r2SCAN+rVV10 run on Ia-3 Dy2O3(110) on Fm-3m SrS(100) finished: work of separation = 0.817 J/m², shortest distance across = 2.50 Å, interface dipole = -0.315 eV
r2SCAN+rVV10 run on CaMoO4(001) with a Cu2ZnSnS4(100) overlayer finished: work of separation = 0.42 J/m², shortest distance across = 2.86 Å, interface dipole = -0.01 eV
r2SCAN+rVV10 run on Os(0001)/La2SiO5(−101) (X1 oxyorthosilicate structure) (remark: this method failed a lab check: a work of adhesion's change between two substrates) finished: work of separation = 1.31 J/m², work of adhesion (at most twice the metal's surface energy) = 1.31 J/m², contact angle = 130 degrees
r2SCAN+rVV10 run on P41212 Ti5Si4(001) on Ia-3 AgSbF6(100) (remark: this method failed a lab check: work of separation) finished: work of separation = 2.85 J/m²